{"formula": "Cd2InAsS2", "sg": "Pmn21", "xc": "HSE06", "cell volume V (12 atoms) [Å³]": 318.0}
{"formula": "FeSO4", "sg": "Cmcm", "xc": "PBEsol", "cell volume V [Å³]": 266.2, "number of atoms in the cell": 24}
{"formula": "KBe2(BO3)F2", "sg": "R-3c", "xc": "r2SCAN", "cell volume V (hexagonal axes, Z = 6) [Å³]": 628.6, "volume per atom [Å³]": 11.64}
{"formula": "CaAg2VO4", "sg": "P-1", "xc": "r2SCAN+U", "cell volume V (80 atoms) [Å³]": 1198}
{"formula": "hcp V", "sg": "P63/mmc", "xc": "PET-OMat-S (machine-learned potential)", "cell volume V (2 atoms) [Å³]": 27.75}
{"formula": "La2Mn2I", "sg": "P63/mmc", "xc": "PBE", "cell volume V (10 atoms) [Å³]": 269.3}
{"formula": "CaMgTi4O8", "sg": "Amm2", "xc": "HSE06", "cell volume V [Å³]": 286.3, "number of formula units Z": 2, "volume per atom [Å³]": 10.23}
{"formula": "CuAl6", "sg": "C2/m", "xc": "EAM (force field)", "cell volume V (14 atoms) [Å³]": 223.9}
{"formula": "VBr4", "sg": "P-42m", "xc": "r2SCAN+U+rVV10", "cell volume V (5 atoms) [Å³]": 167.5}
{"formula": "Sc4Rh3Pt", "sg": "R-3m", "xc": "r2SCAN", "cell volume V (hexagonal axes) [Å³]": 403.9, "number of formula units Z": 3, "volume per atom [Å³]": 16.83}
{"formula": "MnCo2Ga3", "sg": "P4/mmm", "xc": "r2SCAN", "cell volume V [Å³]": 74.40, "number of atoms in the cell": 6}
{"formula": "Ba2FeTaO6", "sg": "P4/mmm", "xc": "PBE", "remark": "not the ground state", "cell volume V [Å³]": 137.4, "number of atoms in the cell": 10}
{"formula": "orthorhombic ZnSnN2", "sg": "Pna21", "xc": "SevenNet-0 (machine-learned potential)", "cell volume V (16 atoms) [Å³]": 224.6}
{"formula": "B4N3P", "sg": "P-6m2", "xc": "r2SCAN+D3(BJ)", "cell volume V (8 atoms) [Å³]": 85.41}
{"formula": "Hf4PtS10", "sg": "C2/m", "xc": "rVV10", "cell volume V (30 atoms) [Å³]": 664.1}
{"formula": "Fe4TiMnO8", "sg": "Imm2", "xc": "PBE+U", "cell volume V [Å³]": 322.8, "number of atoms in the cell": 28, "volume per atom [Å³]": 11.53}
{"formula": "La2O2(SO4)", "sg": "C2/c", "xc": "r2SCANh", "cell volume V [Å³]": 493.2, "number of atoms in the cell": 36, "volume per atom [Å³]": 13.70}
{"formula": "AlSb2O6", "sg": "P42/mnm", "xc": "r2SCAN", "cell volume V (Z = 2) [Å³]": 203.4}
{"formula": "CaNi4Si2", "sg": "I4/mcm", "xc": "r2SCAN", "cell volume V (Z = 4) [Å³]": 373.0}
{"formula": "Hf3Si3N8", "sg": "R-3m", "xc": "PET-OMat-S+D3(BJ) (machine-learned potential)", "cell volume V (hexagonal axes, Z = 3) [Å³]": 450.2}
{"formula": "δ-TiH2", "sg": "Fm-3m", "xc": "PBEsol", "cell volume V (12 atoms) [Å³]": 83.80}
{"formula": "Tl2Nb4O11", "sg": "C2/c", "xc": "r2SCAN+rVV10", "cell volume V (68 atoms) [Å³]": 862.2, "volume per atom [Å³]": 12.68}
{"formula": "B2NP", "sg": "R3m", "xc": "PBE", "cell volume V (hexagonal axes, 12 atoms) [Å³]": 106.5}
{"formula": "LaAg2Al2", "sg": "I4/mmm", "xc": "r2SCAN+SOC", "cell volume V (Z = 2) [Å³]": 214.9}
{"formula": "TaPdGe", "sg": "P-62m", "xc": "PBE", "cell volume V (9 atoms) [Å³]": 144.9, "volume per atom [Å³]": 16.10}
{"formula": "IrPt4", "sg": "I4/m", "xc": "r2SCAN", "cell volume V (10 atoms) [Å³]": 151.1}
{"formula": "SrC2-I", "xc": "CHGNet 0.3.0 (machine-learned potential)", "cell volume V [Å³]": 115.5, "number of atoms in the cell": 6, "volume per atom [Å³]": 19.25}
{"formula": "Rb2SnVI6", "sg": "Fm-3m", "xc": "r2SCAN+U+rVV10", "cell volume V [Å³]": 1665, "number of formula units Z": 4}
{"formula": "A15 Ta", "xc": "r2SCAN", "cell volume V [Å³]": 148.0, "number of atoms in the cell": 8, "volume per atom [Å³]": 18.50}
{"formula": "Sc3NiZn2", "sg": "Cmmm", "xc": "MACE-MPA-0 (machine-learned potential)", "cell volume V (Z = 2) [Å³]": 212.1}
{"formula": "NaLi2LaP2", "sg": "P-3m1", "xc": "PBEsol", "cell volume V [Å³]": 112.6, "number of formula units Z": 1}
{"formula": "Bi2NiMnO6", "sg": "C2/c", "xc": "r2SCAN+U", "cell volume V (40 atoms) [Å³]": 469.6, "volume per atom [Å³]": 11.74}